First-principles data

BaSn3O4 in P-62c; r²SCAN+rVV10, averaged at 300 K; average hole effective mass: 1.14 m_0